Computed values

Within DFT (PBE), cobalt(IV) oxide (space group P-3m1, #164) is found to have a magnetic moment per formula unit of 0.00 μB.

KTiHf2O6 (space group Fm-3m) was studied in DFT (PBE) (remark: another spin order may be lower), where its magnetic moment per formula unit equals 1.0 μB.

Within r2SCAN meta-GGA, Rb2Mn5O8 (space group C2, #5) (remark: the magnetic order is undecided) is found to have a magnetic moment per formula unit of 0.00 μB.

Sc2MnCuIn4 (space group Amm2) was studied in v2-sregTM (remark: another spin order may be lower), where its magnetic moment per formula unit equals 2.64 μB.

Within r2SCAN meta-GGA, ZrSn (space group Fm-3m, #225) is found to have a magnetic moment per formula unit of 0.00 μB.

Within HSE06 hybrid DFT, Cs2RhF6 (space group P-3m1) (remark: another spin order may be lower) is found to have a magnetic moment per formula unit of 1.00 μB.

Bi5Ir2O12 (space group C2/m) was studied in r2SCAN meta-GGA, where its magnetic moment per formula unit equals 0.00 μB.

Within r2SCAN+U, orthorhombic gallium iron oxide is found to have a magnetic moment per formula unit of 0.00 μB.

Within r2SCAN meta-GGA, Th3Ti2N6 (space group I4/mmm, #139) is found to have a magnetic moment per formula unit of 0.00 μB.

FeCo10Ni (space group Pmm2, #25) was studied in DFT (PBEsol) (remark: another spin order may be lower), where its magnetic moment per formula unit equals 18.92 μB.

Within r2SCAN+D4, mercury(II) selenide (space group C2/c, #15) is found to have a magnetic moment per formula unit of 0.00 μB.

YZr2H7 (space group I41md) was studied in r2SCAN meta-GGA, where its magnetic moment per formula unit equals 0.00 μB.

Within r2SCAN meta-GGA, Ba7Lu3Bi5O24 (space group P2_1/m, #11) is found to have a magnetic moment per formula unit of 0.00 μB.

RbAs2F7 (space group C2, #5) was studied in r2SCAN meta-GGA, where its magnetic moment per formula unit equals 0.00 μB.

Within r2SCAN meta-GGA, Pd3Te2 (space group R32, #155) is found to have a magnetic moment per formula unit of 0.00 μB.

Within r2SCAN meta-GGA, La2FeMoCu2Al10 (space group C2) (remark: doubtful; another spin order may be lower) is found to have a magnetic moment per formula unit of 1.85 μB.

AuCrO2 (space group R-3m, #166) was studied in DFT (PBEsol) (remark: not the ground state), where its magnetic moment per formula unit equals 3.0 μB.

Ag2HgSiSeS3 (space group Cm, #8) was studied in r2SCAN meta-GGA, where its magnetic moment per formula unit equals 0.00 μB.

Within HSE06 hybrid DFT, Ba3In2O6 (space group I4/mmm, #139) is found to have a magnetic moment per formula unit of 0.00 μB.

PdRuF6 (space group R-3, #148) was studied in HSE06 hybrid DFT (remark: other calculations of this phase find no net moment), where its magnetic moment per formula unit equals 4.0 μB.

barium copper niobate (space group C2/m, #12) was studied in r2SCAN meta-GGA, where its magnetic moment per formula unit equals 0.00 μB.

karelianite (vanadium trioxide) was studied in LAK (remark: other calculations of this phase find no net moment), where its magnetic moment per formula unit equals 4.0 μB.

rhombohedral titanous fluoride was studied in revPBE+D3, where its magnetic moment per formula unit equals 1.0 μB.

Ti4FeSi3 (space group I4/mcm, #140) was studied in r2SCAN meta-GGA, where its magnetic moment per formula unit equals 1.10 μB.